Simulation summary

## Re5Fe [Cmmm]
r²SCAN results
remark: doubtful: two programs disagree under PBEsol
cell length a: 3.862 Å
length of lattice vector b: 11.43 Å

## SmZnTl [P6_3/mmc]
r²SCAN results
heat of formation: -0.44 eV atom⁻¹

## Ca2Sc2Si2O [I4/mmm]
r²SCAN results
rms displacement of Ca along c at 298 K: 0.089 Å
u_rms of Ca perpendicular to c at 298 K: 0.095 Å
rms displacement of Sc along c at 298 K: 0.088 Å
u_rms of Sc perpendicular to c at 298 K: 0.076 Å
rms displacement of Si along c at 298 K: 0.079 Å
u_rms of Si perpendicular to c at 298 K: 0.081 Å

## NbV3Ni2 [Fmm2], constrained to the Ta3NbNi2 lattice
GGA-PBEsol results
lowest zone-center optical phonon frequency (negative if imaginary): 75.73 cm⁻¹

## Ag3Al2GaSe6 [C2]
rSCAN results
harmonic mean of the directional hole effective masses: 0.326 m_e

## Sr2RhO5 [Pna2_1], (010) facet
r²SCAN results
surface formation energy: 0.62 J/m2

## K2Li3FeO4 [P2_1/c]
r2SCAN+U results
centroid of the K-projected phonon DOS: 136 cm⁻¹
centroid of the Li-projected phonon DOS: 436 cm⁻¹
centroid of the Fe-projected phonon DOS: 278 cm⁻¹
centroid of the O-projected phonon DOS: 368 cm⁻¹

## α-Al2O3 [R-3c], N on O's site
r2SCAN with HSE06 band edges results
remark: further charges may be stable
(0/-1) level relative to the valence band maximum: 3.16 eV
(0/-1) level's depth below the conduction band minimum: 4.94 eV

## CaRhIrP2 [P3_221]
HSE06 results
theoretical E_gap: 0.66 eV

## MgSnPAs [Cc]
TASK results
CBM effective mass: 0.21 m_e

## GaAlNAs [P2221]
GGA-PBEsol results
bulk modulus: 108 GPa

## FeCo3 [R-3m]
r²SCAN results
heat of formation: -0.01 eV atom⁻¹

## vanadium(II) sulfide [Cmcm]
r²SCAN results
mean force-constant self-term for V: 136 N/m
mean force-constant self-term for S: 163 N/m

## BaSr3F8 [Pm-3m], S on F's site
r2SCAN with HSE06 band edges results
remark: further charges may be stable
ZPL energy for hole capture by the -1 charge state: 4.79 eV
relaxation energy for hole capture in charge state -1: 1.08 eV
average phonon energy ⟨ħω⟩ for hole trapping at a defect of charge -1: 38 meV
Huang–Rhys factor S (lower bound, hole capture, q = -1): 28.8
vertical emission energy for radiative hole capture by the -1 state: 3.71 eV

## LaRhGa [Pnma]
r²SCAN results
average La Bader charge: 1.33 e
average Rh Bader charge: -1.17 e
average Ga Bader charge: -0.16 e

## Co4Ni4N [I4/mmm], [001] axis strained uniaxially by +1.2%
r²SCAN results
theoretical E_gap: 0.00 eV